1. CuCr2O4 (space group I41/amd): HSE06, harmonic, at constant volume harmonic vibrational specific heat Cv at T = 298 K calculated with HSE06 126.7 J/(mol K); vs experiment: heat capacity 148.08 J/(mol K) (298 K)
2. BiMg2O4 (space group Fd-3m): HSE06, harmonic, at constant volume harmonic vibrational specific heat Cv at T = 298 K calculated with HSE06 138.6 J/(mol K)